{"compound": "Ni5Au", "space_group": "P4/mmm, tetragonal", "method": "r²SCAN", "unit cell volume (Z = 1) [Å³]": 70.80}
{"compound": "Sn3CdS4", "space_group": "P-43m", "method": "PET-OMat-S (machine-learned potential)", "cell volume (Z = 1) [Å³]": 261.3}
{"compound": "Ba2Zn4Bi3P", "space_group": "C222, orthorhombic", "method": "SOGGA", "conventional cell volume (Z = 2) [Å³]": 498.8}
{"compound": "BaAsO3", "space_group": "P1, triclinic", "method": "r²SCAN", "unit cell volume (Z = 2) [Å³]": 184.9}
{"compound": "Bi2O2Te", "space_group": "I4/mmm, tetragonal", "method": "CHGNet 0.3.0 (machine-learned potential)", "cell volume (Z = 2) [Å³]": 209.7}
{"compound": "SrAu4Ag", "space_group": "F-43m, cubic", "method": "PBEsol", "unit cell volume [Å³]": 478.7, "number of formula units Z": 4}
{"compound": "TiNbCN", "space_group": "P4mm", "method": "MACE-MPA-0 (machine-learned potential)", "volume of the unit cell [Å³]": 84.45, "number of formula units Z": 2}
{"compound": "HgGa2P3H3Te", "space_group": "Cmc21, orthorhombic", "method": "HSEsol", "unit cell volume (40 atoms) [Å³]": 779.2}
{"compound": "PtTe", "space_group": "R-3m, rhombohedral", "method": "SevenNet-l3i5 (machine-learned potential)", "conventional cell volume (hexagonal axes) [Å³]": 283.9, "number of formula units Z": 6, "volume per atom [Å³]": 23.66}
{"compound": "SnGe2O6", "space_group": "C2, monoclinic", "method": "rigid-ion Morse (force field)", "cell volume [Å³]": 327.0, "number of atoms in the cell": 18}
{"compound": "BiSbTe2O7", "space_group": "C2/c, monoclinic", "method": "MACE-MPA-0 (machine-learned potential)", "unit cell volume [Å³]": 765.7, "number of formula units Z": 4}
{"compound": "Y3GaO6", "space_group": "Cmc21", "method": "r²SCAN", "unit-cell volume (Z = 4) [Å³]": 530.4, "volume per atom [Å³]": 13.26}